1. MnNaS3Yb (P21/m, no. 11): DFT-r2SCAN total magnetic moment per formula unit 0.00 μB
2. CMoRe (P63mc, no. 186): DFT-r2SCAN total magnetic moment per formula unit 0.00 μB
3. Ca3MgO (Pm-3m): DFT-r2SCAN total magnetic moment per formula unit 0.00 μB
4. HfO12Pu6 (R-3, no. 148): DFT-r2SCAN total magnetic moment per formula unit 28.00 μB